Calculated properties

We ran r2SCAN+rVV10 on NaGeSe2 [P2/m] and found that its electron band mass is 0.22 m_e.
We ran PET-OMat-S (machine-learned potential) on NaCl-type gallium telluride ([110] axis strained uniaxially by -0.5%) and found that its ΔE vs. the undeformed cell is 0.081 meV per atom and its longitudinal stress in uniaxial tension (+) or compression (−) is -0.189 GPa.
We ran r2SCAN on SrNiZrS3 [Cmcm] and found that its CIELAB lightness L* is 67, its a* (CIELAB colour) is 2, its b* is 4 and its C*ab is 4.
When a Vac_Pt center in TlPt₂Se₃ [P-3m1, No. 164] (at (0.5, 0, 0), Wyckoff 3e, for the growth condition that minimizes the defect's E_f) is calculated with r2SCAN with HSE06 band edges (remark: further charges may be stable), the E_form at the VBM (q = +2) is 1.25 eV, the E_form at the VBM (q = 0) is 1.30 eV, the E_form at the VBM (q = -1) is 1.51 eV and the E_form at the VBM (q = -2) is 1.59 eV.
When FeIr₃ [P4/mmm, No. 123] is calculated with r2SCAN, the average volume per atom is 14 Å^3/atom.
We ran r2SCAN+rVV10 on the Cm AlGa₃N₄(010) [wurtzite (11-20)]/Cmcm Ta₃N₅(110) interface and found that its separation work is 1.78 J m-2, its shortest nearest-neighbour distance across the interface is 1.87 Å and its potential step due to the interface dipole is 0.367 eV.
When a F_O center in β-bismuth oxide (Wyckoff 8e, x = 0.18, y = 0.21, z = 0.55) is calculated with HSE06, the (+1/0) thermodynamic transition level above the valence band edge is 2.68 eV and the donor ionization energy (+1/0) is 0.00 eV.
When Co₁₁Ni₂Pd₃ [Pm-3m, No. 221] (double counting: fixed, bands: pbesol, kelvin: 600) is calculated with PBEsol+DMFT at 600 K with a fixed double counting, paramagnetic, the DMFT gap in the paramagnetic phase is 0.0 eV, the DFT+DMFT mass enhancement factor is 6.43, the coefficient of the T-linear electronic heat capacity per formula unit in DMFT is 644.3 mJ/(mol K²), the largest long-lived local moment along one axis in paramagnetic DMFT is 1.61 μ_B and the maximum instantaneous local moment along a single axis (DMFT) is 1.88 μ_B.
When Sr₂Se₃ [C2/c, No. 15] is calculated with r2SCAN+rVV10, the electric field gradient Vzz at Sr is -4.77 ×10²¹ V/m², the strontium electric field gradient (EFG) asymmetry parameter is 0.81, the magnitude of the Sr quadrupole coupling constant is 35.1 MHz and the highest NQR transition frequency for Sr is 5.53 MHz.
We ran r2SCAN on CaCuAu [P-6m2, No. 187] and found that its ωp is 5.90 eV, its Fermi velocity vF (rms) is 9.01 ×10⁵ m/s, its ρ0 × λ is 13.1 ×10⁻¹⁶ Ω m², its lowest plasma frequency ωp is 4.75 eV, its plasma frequency along the direction where it is highest is 6.39 eV and its ρλ product along the best axis is 11.2 ×10⁻¹⁶ Ω m².
We ran r2SCAN+U+rVV10 on KAg₂MnCl₈ [P-1, No. 2] and found that its average volume per atom is 24 Å^3/atom.
We ran r2SCAN on CaYZn₂ [Fm-3m, No. 225] and found that its σ_abs/V for a small spherical nanoparticle in water at λ = 400–700 nm is 19 μm²/μm³ and its σ_abs/V for a small spherical nanoparticle in water at λ = 700–1350 nm is 9.3 μm²/μm³.